First-principles data

Task: estimate the r²SCAN+rVV10 result for a film of hexagonal Be(0001) on cubic MgS(100).
Answer: closest atomic contact across the interface 2.21 Å and dipole-induced potential shift at the interface 0.95 eV

Task: estimate the r²SCAN+rVV10 result for a film of tetragonal MoSi2(001) on orthorhombic Cu2HgSiSe4(010).
Answer: closest atomic contact across the interface 2.25 Å and dipole-induced potential shift at the interface 0.169 eV